DFT results

formula	space group	theory	extinction coefficient κ of the film at a wavelength of 365 nm	Re(ñ) of the film at 365 nm
CdHgAs2P2	C222_1	r2SCAN+rVV10 with the gap of HSE06, with independent particles	2.41	3.72
3R-MoSeS	R3m	r2SCAN with the gap of HSE06, with independent particles	2.33	3.91
Pd2Ni2TiHf3Ge4	Cmm2	r2SCAN with the gap of HSE06, with independent particles	2.57	3.75
ZnBa2O3	C2/c	r2SCAN with the gap of HSE06, with independent particles	0.00	2.07
ditantalum boride (Ta2B)	P4_2/mnm	r2SCAN, with independent particles	2.40	3.00
AgNbS2	P63/mmc	r2SCAN+rVV10, with independent particles	1.50	3.44
Co3InN	Pm-3m	r2SCAN, with independent particles	1.96	3.02
AlCrCo2	Fm-3m	r2SCAN, with independent particles	4.32	2.05
Y5Mo2O12	C2/m	r2SCAN with the gap of HSE06, with independent particles	0.00	2.32
MoSi2-type Al2Fe	I4/mmm	r2SCAN, with independent particles	2.81	3.22